Formula; Space group; Theory; RI (long-wavelength limit); ε_inf; n(589 nm); Static electronic birefringence; Birefringence at 589 nm; Direct absorption onset at α = 1 μm⁻¹ [eV]
Na2FeF6; I4/mmm; r²SCAN+U shifted to the HSE06 gap; 1.63; 2.67; 1.75; 0.132; 0.204; 1.97